PET-OMAD-S (machine-learned potential) run on CoAl2 (I4/mmm) finished: conventional cell volume = 75.42 Å³, number of atoms in the cell = 6
DFT (PBEsol) run on Cd2Zn2S3Se (P3m1) finished: cell volume (8 atoms) = 182.0 Å³
DFT (PBEsol) run on Li4TiS4 (I-42m) finished: unit-cell volume = 358.8 Å³, number of atoms in the cell = 18
DFT (PBEsol) run on ZrSi5N8 (Pm) finished: volume of the conventional unit cell = 160.7 Å³, number of atoms in the cell = 14
DFT (PBE) run on KCaF3 (Pm-3m) finished: cell volume (Z = 1) = 89.47 Å³
DFT (PBEsol) run on Ca2ZrSnO6 (Pm) finished: unit cell volume = 136.8 Å³, number of formula units Z = 1
r2SCAN meta-GGA run on MgSn2ZnSe4 (P-42m) finished: volume of the unit cell (8 atoms) = 244.7 Å³
MACE-MPA-0 (machine-learned potential) run on Zr2N2O (Cc) finished: unit cell volume (20 atoms) = 265.2 Å³
DFT (PBEsol) run on Th3FePt2Pb3 (P-6) finished: cell volume V = 206.5 Å³, number of formula units Z = 1, volume per atom = 22.95 Å³
DFT (PBEsol) run on InGa2AlSb4 (C2/m) finished: cell volume V = 389.4 Å³, number of formula units Z = 2
DFT (PBEsol) run on IrPt3 (Cmmm) finished: cell volume (8 atoms) = 118.3 Å³
DFT (PBEsol) run on NaTl2Bi (Fm-3m) finished: unit cell volume = 464.3 Å³, number of formula units Z = 4
SevenNet-l3i5 (machine-learned potential) run on Cu2SnGeO6 (R3) finished: unit cell volume (hexagonal axes) = 327.0 Å³, number of formula units Z = 3
PET-MAD-S 1.6 (machine-learned potential) run on InB4P3As2 (I-4m2) finished: unit cell volume = 307.8 Å³, number of formula units Z = 2, volume per atom = 15.39 Å³
r2SCAN meta-GGA run on NbAu6Ni (P4/mmm) finished: conventional cell volume = 134.3 Å³, number of atoms in the cell = 8
r2SCAN+rVV10 run on AcHg2In (Cmcm) finished: cell volume V (Z = 4) = 441.9 Å³